DFT results

Task: estimate the r²SCAN+rVV10 shifted to the HSE06 gap result for TlAcOBr2 in #129.
Answer: absorption threshold for vertical transitions at α = 1 μm⁻¹ 3.58 eV, theoretical E_onset − E_g 0.82 eV, absorption threshold for vertical transitions at α = 10 μm⁻¹ 3.91 eV, α_direct at λ = 589 nm 0.00 per μm and limiting efficiency of a 0.5-micrometre-thick solar cell based on the direct absorption spectrum 1.0 %

Task: estimate the HSE result for Cs3NbPoS3 in #160.
Answer: theoretical E_g 2.86 eV

Q: What does r²SCAN+U give for Ac3Cu2MnO9 in #164?
A: The convex hull distance ΔE_hull is 2 meV per atom, the crystallographic density D_x is 9.18 g/cm^3 and the spin-orbit-corrected formation energy per atom is -2.560 eV/atom.

Task: estimate the r²SCAN+rVV10 shifted to the HSE06 gap result for Cs2CaCuCl6 in #139.
Answer: n_∞ 1.76, high-frequency relative permittivity 3.09, RI at 589 nm 1.81, birefringence Δn at long wavelengths 0.038, 589 nm birefringence 0.046 and absorption threshold for vertical transitions at α = 1 μm⁻¹ 2.62 eV

Q: What does r²SCAN with spin–orbit coupling give for holes in matlockite-type CaHCl (remark: The holes are so heavy that they may hop rather than move in bands, which the calculation assumes)?
A: The S at carrier concentration 1e+18 cm⁻³ and T = 300 K is 743 μV/K, the S at carrier concentration 1e+19 cm⁻³ and T = 300 K is 545 μV/K, the S at carrier concentration 1e+20 cm⁻³ and T = 300 K is 346 μV/K and the S at carrier concentration 1e+21 cm⁻³ and T = 300 K is 142 μV/K.

Task: estimate the r²SCAN result for AgAu4Zn3 in P4/mmm.
Answer: ε′(633 nm) -15 and imaginary permittivity ε″ at 633 nm 7.9

Task: estimate the r²SCAN+rVV10 result for C10H7ClN2O2 in #4.
Answer: electron effective mass m_n* (density of states) 5.6 m₀, N_c at 300 K 3.3e+20 cm^-3, energy separation between the two lowest conduction bands 0.00 eV, effective mass of holes 7.9 m₀, hole DOS mass m_dh 8.0 m₀ and hole effective density of states (Nv) at 300 K 5.7e+20 cm^-3

Task: estimate the HSE result for HfZr2VN4 in #156.
Answer: atomic volume 10.9 A^3/atom

Q: What does r²SCAN+rVV10 give for Ba2RhCu in #160?
A: The formation energy is -0.17 eV/atom.

Task: estimate the r²SCAN result for a neutral vacant S site in PbSn2SSe2 in #139 (30-atom cell).
Answer: theoretical max. energy gap near E_F 0.212 eV and theoretical energy gap between occupied and unoccupied states 0.212 eV

Task: estimate the r²SCAN result for a neutral vacant Mg site (next to 2 Cu, 2 La and 8 Mg) in Mg4LaCu in #189 (54-atom cell).
Answer: DOS within ~0.4 eV of E_F 0.629 states/eV per atom

Q: What does mBEEF give for NbWC2 in #25 (1 + 1 superlattice)?
A: The DOS within ~0.4 eV of E_F is 0.556 states/eV per atom.

Task: estimate the r²SCAN result for the (01-15) Si3Te2O12 surface in #148 (remark: may be polar).
Answer: specific surface energy 1.39 J/m²

Task: estimate the r²SCAN result for MgIn2Ga6 in #191.
Answer: average Mg Bader charge 1.44 e, average In Bader charge 0.31 e and average Ga Bader charge -0.34 e

Q: What does HSE give for Li2PbHfF8 in I-4?
A: The theoretical minimum vertical gap between the valence and conduction bands is 7.38 eV, the theoretical E_g^SOC is 6.54 eV and the theoretical smallest direct gap including spin–orbit coupling (SOC) is 6.61 eV.

Task: estimate the r²SCAN with spin–orbit coupling result for Mn2FeSe4 in #12.
Answer: magnetic anisotropy energy density 0.30 MJ/m³, MCA energy 0.087 meV per magnetic atom, magnetocrystalline anisotropy field μ₀H_A 2.3 T, magnetic hardness parameter √(K/(μ₀M_s²)) 1.84, theoretical maximum energy product 22 kJ/m³ and magnetic polarization J (spin only) 0.33 T

Q: What does r²SCAN with HSE06 band edges give for a vacant B site in cubic BAs in #216 (in the growth that favours it most) (remark: further charges may be stable)?
A: The defect formation energy at the valence band maximum (q = 0) is 2.56 eV, the defect formation energy at the valence band maximum (q = -1) is 3.33 eV, the defect formation energy at the valence band maximum (q = -2) is 4.57 eV and the defect formation energy at the valence band maximum (q = -3) is 6.44 eV.

Q: What does r²SCAN+rVV10 give for Tl2PbNp3S8 in #160?
A: The convex hull distance ΔE_hull is 109 meV per atom, the crystal binding energy relative to isolated atoms is 4.66 eV/atom, the crystallographic density D_x is 6.18 g/cm^3 and the spin-orbit-corrected formation energy per atom is -1.253 eV/atom.

Q: What does N12-SX give for Al11InP2Sb10 in Amm2 (remark: doubtful: it includes the strain energy of another functional's geometry)?
A: The ΔE_mix vs. Pmm2 In6PSb5 and Pmm2 Al6PSb5 is -0.448 meV per atom.

Q: What does r²SCAN give for Lu2Zr2O7 in #12?
A: The convex hull distance ΔE_hull is 133 meV per atom, the crystal binding energy relative to isolated atoms is 7.31 eV/atom and the crystallographic density D_x is 6.17 g/cm^3.

Task: estimate the r²SCAN result for LiSiBO4 in #82 (at 300 K).
Answer: phonon frequency at which cumulative κ_lat reaches 50% of the total 134 cm-1 and phonon frequency at which cumulative κ_lat reaches 90% of the total 265 cm-1

Q: What does r²SCAN+rVV10 give for NaGaTe2 in I4/mcm (at 300 K)?
A: The third- to second-order force ratio F_3/F_2 in percent at classical thermal displacements is 22, the Γ_4ph as a percentage of Γ_total for heat-carrying phonons is 27 and the percentage of κ_lat carried by phonon coherences is 10.

Q: What does r²SCAN+U give for AgCrO2 in #13?
A: The maximum phonon frequency is 684 cm-1, the highest zone-centre LO frequency is 684 cm-1, the average phonon frequency is 353 cm-1, the Debye temp. (from avg. phonon frequency) is 678 K, the widest phononic band gap is 8 cm-1 and the zero-point energy is 65.7 meV per atom.

Q: What does r²SCAN with HSE06 band edges give for Al on Sn's site in In4Sn3O12 in P1 (site 1a at 0.4 0.69 0.86)?
A: The (3+/2+) defect level below the bottom of the conduction band is 2.19 eV, the (2+/+) defect level above the top of the valence band is 0.99 eV, the (2+/+) defect level below the bottom of the conduction band is 1.76 eV, the (0/-) defect level above the top of the valence band is 1.39 eV and the (0/-) defect level below the bottom of the conduction band is 1.36 eV.

Task: estimate the r²SCAN+U result for the (010) CrVMoO7 surface in #2 (top layer O, then CrO2).
Answer: site-projected magnetic moment of the outermost Cr atoms 2.26 μB

Task: estimate the r²SCAN result for Y3Zn3Si2 in Cmcm.
Answer: nearest-neighbour Zn–Zn distance 2.34 Å, shortest Zn–Si bond length 2.39 Å, shortest Y–Zn bond length 2.95 Å and shortest Y–Si bond length 2.99 Å

Task: estimate the r²SCAN shifted to the HSE06 gap result for Li4PbSnO6 in #5.
Answer: n_∞ 1.93, high-frequency relative permittivity 3.74, RI at 589 nm 1.98, birefringence Δn at long wavelengths 0.048, 589 nm birefringence 0.051 and Abbe's number 26

Q: What does r²SCAN give for Sr2PdRhO6 in #12?
A: The electron effective mass m_n* (density of states) is 14 m₀, the N_c at 300 K is 1.3e+21 cm^-3, the energy offset of the next same-spin conduction band is 0.00 eV, the effective mass of holes is 2.4 m₀, the hole DOS mass m_dh is 3.5 m₀ and the hole effective density of states (Nv) at 300 K is 1.7e+20 cm^-3.

Q: What does r²SCAN give for Cu3Au-type VIr3 (at 2 GPa)?
A: The bulk modulus is 358 GPa.

Task: estimate the r²SCAN+rVV10 result for Pd13S2 in #2.
Answer: elastic shear modulus 24 GPa and Young's modulus E 68 GPa

Task: estimate the r²SCAN+rVV10 result for MgSn2Sb2 in #36.
Answer: formation energy -0.03 eV/atom

Q: What does r²SCAN give for LuPt2Be in Cmcm?
A: The resistivity × MFP, worst axis is 22.1 ×10⁻¹⁶ Ω m².